Q: What does r²SCAN give for Nb3P [I-4] (remark: metallic, and in good metals electrons carry most of the heat)?
A: The electronic thermal conductivity by Wiedemann Franz at 300 K (PBEsol) is 3.0 W/(m K), the bulk over shear modulus is 2.64, the longitudinal sound speed is 6.29 km/s, the transverse sound speed is 3.15 km/s, the mean sound speed is 3.54 km/s, the Debye temperature is 414 K and the minimum lattice thermal conductivity is 1.1 W/(m K).

Task: estimate the HSE06 result for BiGeSbO6 [P-31c].
Answer: electronic permittivity 4.42, refractive index 2.10, birefringence 0.006, reflectance below the gap 0.126 and electronic polarisability 14.6 Å³ per formula unit